Computed values

Compound & Symmetry & Method & Result \\
\hline
Al$_6$Ga$_2$Rh & P$\bar{6}$2m, #189 & PBEsol & conventional cell volume (9 atoms) 145.7 Å³ \\
Au$_2$Hf & I4/mmm, #139 & PBE & conventional cell volume (6 atoms) 112.2 Å³; volume per atom 18.69 Å³ \\
TiPbLa$_2$O$_6$ & R$\bar{3}$, #148 & r2SCAN & conventional cell volume (hexagonal axes) 449.1 Å³; number of atoms in the cell 30 \\
W2S3Se & Pmc21 & PBE+D3(BJ) & conventional cell volume 216.2 Å³; number of atoms in the cell 12 \\
LiRbSe & P4/nmm, #129 & r2SCAN & conventional cell volume (6 atoms) 159.3 Å³ \\
SrRhH7 & C2 & LDA & conventional cell volume (Z = 2) 158.0 Å³ \\
Li$_2$SiTeO$_6$ & C2, #5 & r2SCAN+rVV10 & conventional cell volume 400.0 Å³; number of atoms in the cell 40; volume per atom 10.00 Å³ \\
RbK4Ba3Bi4Hf4O24 & P-43m & r2SCAN & conventional cell volume 580.0 Å³; number of atoms in the cell 40 \\
ScPt2Sn & Fm-3m & r2SCAN & conventional cell volume (Z = 4) 284.5 Å³ \\
GaLiGe & P6$_3$mc, #186 & r2SCAN & conventional cell volume (Z = 2) 102.3 Å³ \\
Co & Fd-3m & LDA & conventional cell volume (24 atoms) 251.8 Å³ \\
delta-Al$_3$Pd$_2$ & - & MEAM (force field) & conventional cell volume (5 atoms) 74.22 Å³; volume per atom 14.84 Å³ \\